Calculated properties

| compound | space group | method | result |
|---|---|---|---|
| ZnP2 | Pna21 | r2SCANh | conventional cell volume (Z = 4) 235.9 Å³ |
| Mg7Si4O14(OH)2 | C2 | r2SCAN0 | conventional cell volume (Z = 2) 529.5 Å³ |
| β-tin Si | I41/amd | DFT-PBEsol | conventional cell volume (4 atoms) 60.16 Å³ |
| LuMn6Sn4Ge2 (lutetium manganese tin germanide) | P6/mmm | DFT-PBE | conventional cell volume 213.6 Å³; number of atoms in the cell 13 |
| chalcopyrite As2GeZn | - | DFT-PBEsol | conventional cell volume 358.9 Å³; number of formula units Z 4 |
| La2YScO6 (lanthanum yttrium scandium oxide) | R3 | WC | conventional cell volume (hexagonal axes) 447.7 Å³; number of atoms in the cell 30 |
| ZrPdGe | Pnma | HISS+SOC | conventional cell volume 202.9 Å³; number of formula units Z 4 |
| Pb4HfZrTi2O12 | I4mm | LDA+U | conventional cell volume (40 atoms) 518.6 Å³ |
| Y-Pd-Pt compound Y4PdPt3 | Pmm2 | DFT (r2SCAN) | conventional cell volume 177.4 Å³; number of atoms in the cell 8 |
| Ta-Al-Sn compound Ta2Al3Sn | Fmmm | DFT-PBEsol | conventional cell volume 513.7 Å³; number of atoms in the cell 24 |
| C3H9ClSi | P21/m | rVV10 | conventional cell volume 298.2 Å³; number of formula units Z 2; volume per atom 10.65 Å³ |
| Au2Se (gold selenide) | Pn-3m | TM | conventional cell volume 166.7 Å³; number of atoms in the cell 6; volume per atom 27.79 Å³ |
| CGe7Si7Sn | R3m | DFT (LDA) | conventional cell volume (hexagonal axes) 957.6 Å³; number of atoms in the cell 48; volume per atom 19.95 Å³ |
| Pt-Cu compound Pt4Cu | I4/m | DFT (r2SCAN) | conventional cell volume (Z = 2) 146.3 Å³ |
| In4Al3N2As5 | R3m | DFT-PBEsol | conventional cell volume (hexagonal axes) 920.5 Å³; number of formula units Z 3 |
| ClIO2Pb | I4mm | rev-vdW-DF2 | conventional cell volume (Z = 2) 203.2 Å³ |
| NbW2Se6 (niobium tungsten selenide) | Cm | rVV10 | conventional cell volume (18 atoms) 391.2 Å³ |
| BrSbSe | P3m1 | rVV10 | conventional cell volume 91.63 Å³; number of atoms in the cell 3; volume per atom 30.54 Å³ |
| Al2GaSbAs2 | P1 | DFT-PBEsol | conventional cell volume 296.0 Å³; number of formula units Z 2 |
| Pd-Sn compound PdSn3 | Pmmn | DFT (r2SCAN) | conventional cell volume 187.1 Å³; number of atoms in the cell 8 |
| B2 HfNi | - | DFT (r2SCAN) | conventional cell volume 31.54 Å³; number of atoms in the cell 2; volume per atom 15.77 Å³ |
| CaGeO3 | R-3 | SevenNet-l3i5+D3(BJ) (machine-learned potential) | conventional cell volume (hexagonal axes, Z = 6) 353.8 Å³; volume per atom 11.79 Å³ |
| Dy2F2OSe | P63/m | DFT (r2SCAN) | conventional cell volume 568.8 Å³; number of formula units Z 6 |
| GeO6Si2 | C2 | PET-OMAD-S (machine-learned potential) | conventional cell volume (Z = 2) 235.7 Å³; volume per atom 13.09 Å³ |
| Ag2Sc2S3Se | C2 | DFT (r2SCAN) | conventional cell volume (16 atoms) 399.8 Å³ |
| As2Ga3InN2 | R3m | DFT (r2SCAN) | conventional cell volume (hexagonal axes, 24 atoms) 429.4 Å³ |
| RbTaO3 (rubidium tantalum oxide) | R3m | DFT (r2SCAN) | conventional cell volume (hexagonal axes) 199.0 Å³; number of atoms in the cell 15 |
| In5P2As3 | C2 | PET-MAD-S 1.6 (machine-learned potential) | conventional cell volume 546.0 Å³; number of formula units Z 2 |
| ordered KCl0.6Br0.4 | R-3m | PET-MAD-S 1.6+D3(BJ) (machine-learned potential) | conventional cell volume (hexagonal axes, 30 atoms) 963.2 Å³ |
| CdS3SeZn3 | R3m | WC | conventional cell volume (hexagonal axes, 24 atoms) 507.7 Å³ |
| Ti-Ir compound Ti2Ir | I4/mmm | BEEF-vdW | conventional cell volume (Z = 2) 92.76 Å³ |
| Mg-Ta-Ru-Ir compound MgTaRuIr | F-43m | DFT (r2SCAN) | conventional cell volume 242.2 Å³; number of formula units Z 4 |